Computed values

Crystal	Symmetry	Theory	Remark	Result
Cs2BaCdCl6	Fm-3m	r²SCAN+rVV10	-	cell volume V 1369 Å³; number of formula units Z 4
CuPt-type PdAg	-	HISS	-	unit cell volume (hexagonal axes, 6 atoms) 97.17 Å³
AuAsO4	C2/c, monoclinic	PBEsol	doubtful: it relaxed to a cell whose proportions differ from the given one's by over 8%	cell volume V 377.8 Å³; number of atoms in the cell 24
Pb4SSe3	C2/m, monoclinic	r2SCAN	-	unit cell volume 460.0 Å³; number of atoms in the cell 16
As4S3Te3	C2/m, monoclinic	PBE+D3(BJ)	-	cell volume V 480.7 Å³; number of atoms in the cell 20; volume per atom 24.03 Å³
KMgTeI	P3m1, trigonal	PBEsol	-	conventional cell volume (4 atoms) 149.6 Å³
ScVGe	I4/mmm, tetragonal	r2SCAN	-	unit-cell volume 212.9 Å³; number of atoms in the cell 12
GaAlSb2	R3m, rhombohedral	HSE06+D3	-	volume of the conventional unit cell (hexagonal axes) 334.6 Å³; number of formula units Z 3